Computed values

1. Rb3Au2Br (space group I4/mmm, no. 139): r2SCAN meta-GGA unit-cell volume (12 atoms) 503.4 Å³
2. Zr4SnS7Se3 (space group P3m1, no. 156): rev-vdW-DF2 unit cell volume 351.2 Å³, number of formula units Z 1
3. YSc2Au2 (space group P4/mbm, no. 127): r2SCAN meta-GGA unit-cell volume (10 atoms) 221.6 Å³
4. AuGeN (space group P6_3mc, no. 186): PET-OMat-S (machine-learned potential) (remark: doubtful: it relaxed to a cell whose proportions differ from the given one's by over 8%) cell volume V (Z = 2) 110.7 Å³
5. Pt2SeTe3 (space group C2/m, no. 12): rev-vdW-DF2 conventional cell volume 594.2 Å³, number of formula units Z 4
6. ordered Si0.375Ge0.625 (space group Cm, no. 8): r2SCAN meta-GGA cell volume (16 atoms) 346.8 Å³
7. ordered In2Se0.5S2.5 (space group P3m1, no. 156): r²SCAN+rVV10 cell volume V 245.5 Å³, number of atoms in the cell 10, volume per atom 24.55 Å³
8. AgCu2Sn2 (space group P-6m2, no. 187): MS0 unit cell volume 94.12 Å³, number of formula units Z 1
9. GdSc2InO6 (space group P-3m1): DFT (PBE) cell volume V (20 atoms) 248.6 Å³
10. TaP2 (space group P6/mmm, no. 191): r2SCAN meta-GGA unit cell volume (3 atoms) 43.77 Å³
11. MgTiGa2 (space group P4/mmm, no. 123): DFT (PBEsol) unit cell volume 63.76 Å³, number of atoms in the cell 4
12. PmZn3 (space group P63/mmc): r2SCAN meta-GGA unit cell volume (Z = 2) 155.8 Å³, volume per atom 19.47 Å³
13. Y2CoRh3B4C2 (space group C222, no. 21): SevenNet-0 (machine-learned potential) unit cell volume 289.6 Å³, number of atoms in the cell 24, volume per atom 12.07 Å³
14. NaInO2 (space group R-3m, no. 166): r²SCAN+rVV10 cell volume (hexagonal axes) 146.3 Å³, number of atoms in the cell 12
15. LaMg3 (space group Fm-3m, no. 225): r2SCAN meta-GGA unit-cell volume (Z = 4) 422.1 Å³
16. Hf5Ga3 (space group P6_3/mcm, no. 193): r2SCAN meta-GGA cell volume V (Z = 2) 311.7 Å³